Computed values

I-42d CuPN2(101) on I-42m Cu2CdSiTe4(001) by r²SCAN+rVV10 with HSE06 band edges => valence band step from Cu2CdSiTe4 to CuPN2 -0.89 eV, conduction band step from Cu2CdSiTe4 to CuPN2 1.26 eV
Tl3UNp2Te6 (#12) by HSE06 => theoretical E_g (direct) 1.39 eV
Pd6Au2Zn3Cd (I4mm) by TM => mean atomic volume 15.0 A^3/atom
Na3CuTa4O12 (#137) by r2SCAN => D_calc 7.63 g/cm³, formation energy with respect to competing phases 31 meV atom⁻¹, atomization energy per atom 6.38 eV atom⁻¹
VFe6Pd12 (R-3) by r²SCAN + spin-orbit coupling => magnetocrystalline anisotropy K -0.29 MJ/m³, E_MAE -0.070 meV per magnetic atom, net spin magnetization 0.89 T
TiTaAl2 (Cmmm) by MS1 => mean atomic volume 16.3 A^3/atom
Co3InN (#221) by r2SCAN => E_ZPE 47.9 meV atom⁻¹, specific heat c_v at 298 K 0.351 J/(g K)
C12H16AgBF4N4O2 (#81) by r²SCAN+rVV10 and r²SCAN => frequency of the strongest IR mode 1055 cm^-1, highest infrared intensity among the vibrational modes 1627 km/mol, total infrared intensity 4645 km/mol, frequency of the highest polar LO mode 3100 cm^-1